Computed values

GFN1-xTB (tight binding) gives Ag2BrCl in P-4m2 a unit cell volume of 118.6 Å³ and a number of formula units Z of 1.
r2SCAN+rVV10 gives MgB in R-3m a volume of the conventional unit cell (hexagonal axes) of 150.8 Å³, a number of atoms in the cell of 12 and a volume per atom of 12.57 Å³.
SCAN predicts that CsCl-type RuGa has a unit cell volume (Z = 1) of 26.63 Å³.
r2SCAN+rVV10 gives K3CeU2Se6 in C2/m a unit cell volume (24 atoms) of 735.6 Å³.
vdW-DF3-opt2 gives AlB2-type LuB2 a unit cell volume of 33.06 Å³ and a number of atoms in the cell of 3.
r2SCAN+rVV10 gives Os2Al3 in I4/mmm a cell volume (Z = 2) of 135.8 Å³.
DFT-r2SCAN predicts that Cu2ScAlSe4 in Aem2 has a unit-cell volume (Z = 4) of 734.0 Å³ and a volume per atom of 22.94 Å³.
DFT-r2SCAN gives KNiSb in Cmcm a volume of the conventional unit cell (12 atoms) of 315.8 Å³.